ZnSiSb2 in I-42d (temperature: 600, bands: hse06, carriers: holes, doping: 19) was studied in r2SCAN's bands fitted to HSE06's (with spin-orbit coupling), where its HSE06+SOC band gap of the bands used equals 1.05 eV.
MgCd7Te16 in P-4 was studied in r2SCAN's bands fitted to HSE06's (with spin-orbit coupling), where its HSE06+SOC band gap of the bands used equals 1.28 eV.
Within r2SCAN's bands fitted to HSE06's (with spin-orbit coupling), Cu2CdSiSe3S in Cm is found to have a HSE06+SOC band gap of the bands used of 1.65 eV.
Within r2SCAN's bands fitted to HSE06's (with spin-orbit coupling), Lu3Au3Bi2Sb2 in I213 (temperature: 600, bands: hse06, carriers: holes, doping: 19) is found to have a HSE06+SOC band gap of the bands used of 0.53 eV.